Calculated properties

Compound  Symmetry  Case  lab value  Theory  Remark  Result
Pd<sub>7</sub>Ga  #225  -  -  DFT-PBEsol  -  volume 14 Å3/atom
K<sub>3</sub>NaTl<sub>2</sub>Cl<sub>6</sub>  #12  -  -  r²SCAN+rVV10  -  K 3p orbital occupancy per atom 6.0; centroid of the occupied K 3p PDOS (E<sub>VBM</sub> = 0) -11.89 eV; Tl 6s orbital occupancy per atom 1.9; centroid of the occupied Tl 6s PDOS (E<sub>VBM</sub> = 0) -2.89 eV; Tl 6p orbital occupancy per atom 0.8; Cl 3p orbital occupancy per atom 5.7
AgMgCrCl<sub>6</sub>  #163  -  -  r²SCAN+U  -  conduction-band effective mass 4.20 m0
lead monotelluride (PbTe)  #194  (11-22) slab  -  r²SCAN+rVV10  -  γ<sub>surf</sub> 0.4 J m-2
anatase titanium(IV) oxide  -  -  band gap 3.23 eV (anatase)  RS-DDH  -  calculated bandgap 3.6 eV
tantalum nitride (100) (Fm-3m) deposited on hafnium disulfide (0001) (P-3m1)  -  -  -  r²SCAN+rVV10  this method failed a lab check: work of separation  ideal work of separation (W<sub>sep</sub>) 1.28 J m-2
monostrontium ruthenate (SrRuO<sub>3</sub>)  #11  (100) slab, terminated by O over Sr  -  DFT-r2SCAN  -  γ<sub>surf</sub> 1.0 J m-2
Bi<sub>2</sub>Te<sub>2.267</sub>Se<sub>0.733</sub>  #166  random substitutional alloy  -  DFT-HSE06  -  E<sub>c</sub>(k) − E<sub>VBM</sub> at zone-boundary k = (0, 0, 1.5) 1.09 eV
Al<sub>2</sub>GeTe  #122  Mn on the Al site  -  r²SCAN+rVV10, against HSE06's band edges  -  acceptor level position above E<sub>v</sub> 0.52 eV; deepest defect level measured from the nearest band edge 0.52 eV
MnAlPaO5  C2/c  -  -  r²SCAN+U  -  size of the spin moment per manganese atom with spin-orbit interaction included 3.91 μB
YRhPt  #74  neutral Rh antisite on the Pt site, 36-atom supercell  -  BEEF-vdW  -  N(E) within ~0.4 eV of E<sub>F</sub> 0.752 states/eV per atom
TlBr<sub>4</sub>  #12  -  -  r²SCAN+rVV10  -  d<sub>NN</sub>(Br–Br) 2.29 Å; shortest Tl–Br bond length 2.76 Å
In<sub>0.8125</sub>Al<sub>0.1875</sub>As<sub>0.4375</sub>P<sub>0.5625</sub>/In<sub>0.75</sub>Al<sub>0.25</sub>As<sub>0.625</sub>P<sub>0.375</sub> heterojunction (substrate: InP(110))  -  -  -  HSE06 + spin-orbit coupling  -  conduction-band offset (In<sub>0.75</sub>Al<sub>0.25</sub>As<sub>0.625</sub>P<sub>0.375</sub> minus In<sub>0.8125</sub>Al<sub>0.1875</sub>As<sub>0.4375</sub>P<sub>0.5625</sub>) 0.00994 eV; valence-band offset (In<sub>0.8125</sub>Al<sub>0.1875</sub>As<sub>0.4375</sub>P<sub>0.5625</sub> minus In<sub>0.75</sub>Al<sub>0.25</sub>As<sub>0.625</sub>P<sub>0.375</sub>) -0.0706 eV; calculated energy gap of In<sub>0.8125</sub>Al<sub>0.1875</sub>As<sub>0.4375</sub>P<sub>0.5625</sub> 1.30 eV; calculated energy gap of In<sub>0.75</sub>Al<sub>0.25</sub>As<sub>0.625</sub>P<sub>0.375</sub> 1.24 eV
BaDy<sub>2</sub>PdO<sub>5</sub>  #127  N on the O site, 8k position, fractional coordinates 0.36, 0.86, 0.26  -  r²SCAN with HSE06 band edges  -  unpaired electron number in the q = +1 state 2; unpaired electron number in the q = 0 state 1; unpaired electron number in the q = -1 state 0.00
Sn3F8  P21/c  119Sn Mössbauer spectrum  -  r²SCAN+rVV10  -  ⟨δ⟩ relative to CaSnO<sub>3</sub> or SnO<sub>2</sub> 2.47 mm/s
Sr<sub>6</sub>PdAu<sub>3</sub>  #11  -  -  DFT-r2SCAN  -  D(E<sub>F</sub>) with spin-orbit interaction 0.67 per eV per atom